DFT results

Within vdW-DF2, Zr$_{3}$O (space group R$\bar{3}$c, no. 167) is found to have a conventional cell volume (hexagonal axes, 24 atoms) of 457.8 Å³.

BeAg2SiTe2Se2 (space group C2) was studied in DFT (r2SCAN), where its unit-cell volume equals 402.1 Å³ and its number of formula units Z equals 2.